Simulation summary

Hg2CdSeS2 (space group Cmc21) by r²SCAN + spin-orbit coupling (remark: The undoped crystal's own electrons and holes change the coefficient by 10 μV/K or more up to 10¹⁹ per cm³ at 600 K and up to 10²⁰ at 900 K, and the second set's often at heavier doping and lower temperature too. Those values, of which some even have their sign reversed, hang on the gap, and on giving electrons and holes the same relaxation time. r2SCAN usually makes a gap too narrow. HSE06 gives these bands a gap of 0.79 eV) → undoped conductivity over relaxation time (c, 300 K) 0.0075 ×10¹⁸ per Ω m s, undoped conductivity over relaxation time (c, 600 K) 0.27 ×10¹⁸ per Ω m s, undoped conductivity over relaxation time (c, 900 K) 1.0 ×10¹⁸ per Ω m s
Ba4P2O (space group Cmce) by r²SCAN + spin-orbit coupling (remark: The undoped crystal's own electrons and holes change the coefficient by 10 μV/K or more up to 10¹⁸ per cm³ at 900 K, and the second set's often at heavier doping and lower temperature too. Those values hang on the gap, and on giving electrons and holes the same relaxation time. r2SCAN usually makes a gap too narrow. HSE06 gives these bands a gap of 1.58 eV) → undoped conductivity over relaxation time (a, 900 K) 0.0059 ×10¹⁸ per Ω m s, undoped conductivity over relaxation time (b, 900 K) 0.0021 ×10¹⁸ per Ω m s, undoped conductivity over relaxation time (c, 900 K) 0.0062 ×10¹⁸ per Ω m s
Ba2Zn2O2TeSe (space group No. 156) by r²SCAN + spin-orbit coupling → undoped conductivity over relaxation time (a, 600 K) 4.4e-05 ×10¹⁸ per Ω m s, undoped conductivity over relaxation time (a, 900 K) 0.0037 ×10¹⁸ per Ω m s, undoped conductivity over relaxation time (c, 600 K) 2.7e-06 ×10¹⁸ per Ω m s, undoped conductivity over relaxation time (c, 900 K) 0.00017 ×10¹⁸ per Ω m s
TeSe3O (space group No. 1) by r²SCAN + spin-orbit coupling (remark: The undoped crystal's own electrons and holes change the coefficient by 10 μV/K or more up to 10¹⁸ per cm³ at 900 K, and the second set's often at heavier doping and lower temperature too. Those values hang on the gap, and on giving electrons and holes the same relaxation time. r2SCAN usually makes a gap too narrow. HSE06 gives these bands a gap of 1.97 eV) → undoped conductivity over relaxation time (900 K) 0.0012 ×10¹⁸ per Ω m s